formula, symmetry, functional, largest long-lived d-shell local moment in the paramagnetic state [μB], instantaneous d-shell moment (maximum over sites) [μB], ratio of the quasiparticle effective mass to the band mass
B2 RhTi, No. 221, PBEsol+DMFT, 0.195, 1.589, 1.210